Calculated properties

With DFT (r2SCAN), we obtain for AgSe8V4 [C2/m, no. 12] a magnetization M of 0.00 μB/atom.